Computed values

r2SCAN+rVV10 run on Cs4H2Te (space group Cmmm) finished: magnetic moment per formula unit = 0.00 μB
DFT (r2SCAN) run on Ba3Ir5O15 (space group P4/mbm) finished: magnetic moment per formula unit = 0.00 μB
r2SCAN+U run on Cs2UI4Cl2 (space group C2/m) finished: magnetic moment per formula unit = 2.00 μB
hybrid DFT (HSE06) run on rock-salt SrTe (space group No. 225) finished: magnetic moment per formula unit = 0.00 μB
DFT (PBE) run on Fe2MnO4 (space group No. 227) finished: magnetic moment per formula unit = 6.99 μB
DFT (r2SCAN) run on NbO4Zr (space group No. 109) finished: magnetic moment per formula unit = 1.00 μB
r2SCAN+rVV10 run on BaRuSi (space group No. 63) finished: magnetic moment per formula unit = 0.15 μB
DFT (r2SCAN) run on Ti6CrIr5 (space group Cmmm) finished: magnetic moment per formula unit = 0.00 μB
DFT (r2SCAN) run on Mo3O22V4W (space group No. 1) finished: magnetic moment per formula unit = 0.00 μB
r2SCAN+rVV10 run on Br3Gd2N (space group No. 2) finished: magnetic moment per formula unit = 0.00 μB
DFT (r2SCAN) run on BaIn4O7 (space group C2/c) finished: magnetic moment per formula unit = 0.00 μB
r2SCAN+rVV10 run on F6Rb2Si (space group No. 225) finished: magnetic moment per formula unit = 0.00 μB
DFT (r2SCAN) run on CuO2Pt (space group No. 53) finished: magnetic moment per formula unit = 0.00 μB
DFT (r2SCAN) run on Nb5O9Sr2 (space group No. 123) finished: magnetic moment per formula unit = 0.00 μB
r2SCAN+rVV10 run on Ba3Lu4O9 (space group No. 155) finished: magnetic moment per formula unit = 0.00 μB
DFT (r2SCAN) run on CrMnP2 (space group No. 194) (remark: another spin order may be lower) finished: magnetic moment per formula unit = 2.07 μB
hybrid DFT (HSE06) run on AsCu2KS4 (space group No. 152) finished: magnetic moment per formula unit = 0.00 μB
r2SCANh run on KLi2NbO4 (space group No. 152) finished: magnetic moment per formula unit = 0.00 μB
DFT (r2SCAN) run on L10 PdMn (space group P4/mmm) (remark: not the ground state) finished: magnetic moment per formula unit = 4.59 μB
DFT (r2SCAN) run on LiClO2 (space group P42/ncm) finished: magnetic moment per formula unit = 0.00 μB
DFT (r2SCAN) run on Hg2Lu (space group No. 191) finished: magnetic moment per formula unit = 0.00 μB
MS-B86bl run on Mn3Pt (space group No. 115) finished: magnetic moment per formula unit = 0.00 μB
HSE06+D3 run on CoHfS3 (space group No. 164) (remark: the magnetic order is undecided) finished: magnetic moment per formula unit = 0.00 μB
r2SCAN+rVV10 run on CeCs3Sc2Te6 (space group No. 12) finished: magnetic moment per formula unit = 0.00 μB
DFT (r2SCAN) run on BBaF2GaO3 (space group No. 176) finished: magnetic moment per formula unit = 0.00 μB
DFT (r2SCAN) run on KLiS (space group No. 129) finished: magnetic moment per formula unit = 0.00 μB
DFT (r2SCAN) run on BaCrN4Pu (space group No. 2) finished: magnetic moment per formula unit = 4.00 μB
DFT (PBEsol) run on rutile-type IrO2 finished: magnetic moment per formula unit = 0.00 μB
r2SCAN+rVV10 run on LiZn2PSe (space group R3m) finished: magnetic moment per formula unit = 0.00 μB
DFT (r2SCAN) run on Cs2TlBiF6 (space group Fm-3m) finished: magnetic moment per formula unit = 0.00 μB
DFT (r2SCAN) run on Co5Ga6Ir (space group No. 65) finished: magnetic moment per formula unit = 0.25 μB
DFT (r2SCAN) run on BC3N3Sr2 (space group No. 2) finished: magnetic moment per formula unit = 0.00 μB